First-principles data

Formula & Symmetry & Case & Method & Remark & Result \\
\hline
Bi$_{2}$WO$_{4}$(TeO$_{3}$)$_{2}$ & C2/c & - & r2SCAN+rVV10 & - & mean electron effective mass 1.30 m_e \\
(0 0 1)-oriented Na$_{2}$PO$_{3}$ surface & C2/m & - & r2SCAN & - & surface energy 0.4 J/m2 \\
Cs$_{2}$U$_{2}$NpSe$_{6}$ & C2/m & - & HSE06 & - & calculated band gap 0.4 eV \\
SrLaI4 & C2/c & holes & r2SCAN + SOC & The undoped crystal's own electrons and holes change the coefficient by 10 μV/K or more up to 10²⁰ per cm³ at 300 K, up to 10²⁰ at 600 K and up to 10²⁰ at 900 K, and the second set's often at heavier doping and lower temperature too. Those values hang on the overlap, and on giving electrons and holes the same relaxation time. r2SCAN can close a real gap & Seebeck coefficient at 900 K (doping 1e+18 per cm³) 17 μV/K; Seebeck coefficient at 900 K (doping 1e+19 per cm³) 17 μV/K; Seebeck coefficient at 900 K (doping 1e+20 per cm³) 17 μV/K; Seebeck coefficient at 900 K (doping 1e+21 per cm³) -2 μV/K \\
substitutional Bi on the N site at the In$_{0.25}$Ga$_{0.75}$N/GaN(0001) interface & - & 2.85×10¹⁴ per cm² & HSE06 & - & segregation energy (from the interior of GaN) -0.66 eV; segregation energy (from the interior of In0.25Ga0.75N) -0.07 eV; partition energy (inside In0.25Ga0.75N less inside GaN) -0.59 eV \\
(3 0 -2)-oriented Be$_{5}$Te$_{3}$Se$_{2}$ surface & C2 & - & r2SCAN+rVV10 & - & surface energy 0.6 J/m2 \\
Ba2Ni(PO4)2 & P21/c & - & r2SCAN+U & - & net magnetic moment 0.0 μB/atom \\
LaGa$_{2}$(10-11) on top of AgScO$_{2}$(0001) & - & - & r2SCAN+rVV10 & - & shortest distance across 2.43 Å; interface dipole 2.33 eV \\
Cs$_{2}$RbO & C2/m & - & r2SCAN+rVV10 & - & mean Bader basin volume (Cs) 56.0 Å³; mean Bader basin volume (Rb) 65.7 Å³; mean Bader basin volume (O) 20.4 Å³ \\
FeCoIr$_{2}$ & I-4m2 & - & r2SCAN + SOC & - & spin magnetisation 1.07 T \\
amorphous Se-As-Ge (27 at.% As and 5 at.% Ge, balance Se) & - & - & r2SCAN+rVV10 & a learned potential made the glass & electronic dielectric constant 7.31; static dielectric constant 9.73 \\
TaFe$_{4}$Al & F-43m & - & r2SCAN & - & states at the Fermi level 0.52 per eV per atom \\